DFT results

Q: What does r2SCAN+rVV10 give for amorphous Ti–La–O (18.8 at.% Ti, 17.4 at.% La and 63.8 at.% O) (remark: a learned potential made the glass)?
A: The mass density ρm is 5.24 g/cm³.

Task: estimate the DFT (r2SCAN) result for Ag3 Ni2 Ti3 (space group P-62m).
Answer: crystallographic density Dx 7.948 g/cm³, ⟨dNN⟩ 2.599 Å, unit-cell parameter a 6.891 Å, c-axis length 2.970 Å and mean distance between the silver site and the 12 closest atoms 2.856 Å

Task: estimate the DFT (r2SCAN) result for Hf1 Nb1 Si2 (space group Pmn21).
Answer: crystallographic density Dx 8.45 g/cm³, formation energy with respect to competing phases 70 meV atom⁻¹, atomization energy per atom 6.26 eV per atom and N(EF) 0.40 per eV per atom

Task: estimate the r2SCAN+rVV10 result for Ge5 Sb1 Te7 (space group Cm).
Answer: crystallographic density Dx 6.27 g/cm³

Q: What does r2SCAN+rVV10 give for Se5 Ta2 (space group P21/m)?
A: The crystallographic density Dx is 7.81 g/cm³, the formation energy with respect to competing phases is 11 meV atom⁻¹, the atomization energy per atom is 5.14 eV per atom and the N(EF) is 0.16 per eV per atom.

Task: estimate the DFT (r2SCAN) result for amorphous FeCoNbB (atomic ratio Fe:Co:Nb:B = 67:18:8:7) (remark: a learned potential made the glass; some cells are partly ordered).
Answer: mass density ρm 7.88 g/cm³

Q: What does r2SCAN+rVV10 give for Cs1 N3 O2 Sc4 (space group R-3m)?
A: The crystallographic density Dx is 4.92 g/cm³, the formation energy with respect to competing phases is 48 meV atom⁻¹ and the atomization energy per atom is 6.26 eV per atom.

Task: estimate the DFT (r2SCAN) result for CsPu3F10 (space group Cm).
Answer: crystallographic density Dx 7.71 g/cm³

Task: estimate the DFT (r2SCAN) result for amorphous CoNbB (atomic ratio Co:Nb:B = 89:5:6) (remark: a learned potential made the glass).
Answer: dens. 8.762 g/cm³, average coordination number Z 12.4, mean bond length ⟨d⟩ 2.495 Å and E_form 0.0886 eV per atom

In experiments on La (Im-3m), the density is 5.98 g/cm³ (γ) and a = 4.26 Å (γ, bcc, above 865 C).
Task: estimate the DFT (r2SCAN) result for La (space group Im-3m).
Answer: crystallographic density Dx 6.028 g/cm³, ⟨dNN⟩ 3.677 Å, unit-cell parameter a 4.246 Å and mean distance between the lanthanum site and the 8 closest atoms 3.677 Å

Task: estimate the r2SCAN+rVV10 result for Mg3 P1 Sb1 (space group P21/m).
Answer: crystallographic density Dx 3.32 g/cm³, formation energy with respect to competing phases 50 meV atom⁻¹ and atomization energy per atom 2.96 eV per atom

Q: What does DFT (r2SCAN) give for Co3 Cr1 S4 (space group P-43m) (ε_biax = +1% in the (001) plane)?
A: The crystallographic density Dx is 4.453 g/cm³, the ⟨dNN⟩ is 2.166 Å, the minimum distance from Co to its nearest neighbors is 2.191 Å, the longest Co bond length in the first coordination shell is 2.192 Å and the strain perpendicular to the (001) plane is -0.559 %.